First-principles data

Ir8SiO15 (space group P1), far pair by HSE (remark: doubtful: it includes the strain energy of another functional's geometry) => pairwise interaction energy ΔE_int (positive = repulsive) -0.453 eV
Mg6NO14W3 (space group Cm, #8), pair in the middle configuration by vdW-DF2 (remark: doubtful: it includes the strain energy of another functional's geometry) => pairwise interaction energy ΔE_int (positive = repulsive) -0.563 eV